First-principles data

With RPBE, we obtain for a (1 0 0)-oriented La4ZnTe3 surface (#221) an adsorption energy of N by RPBE of -1.01 eV.
With MACE-MPA-0 (machine-learned potential), we obtain for BaRuAs (#129) (fixed BaRuP cell) a lowest optical phonon at the zone centre (negative if imaginary) of 57.13 cm⁻¹.